Task: estimate the PBEsol+DMFT result for IrCo2Cu2Al [Imm2].
Answer: electronic specific heat coefficient C_el/T 57.402 mJ/(mol K²)

Task: estimate the r2SCAN meta-GGA result for amorphous Cu43B30Ni16Zr11 (remark: a learned potential made the glass).
Answer: vibrational entropy (300 K) 3.13 k_B per atom and zero point energy E_ZP 51.5 meV/atom